crystal, space group, theory, cell volume [Å³], number of formula units Z, volume per atom [Å³]
La4InSbS9, No. 92, HSE06+D3, 2862, 8, 23.85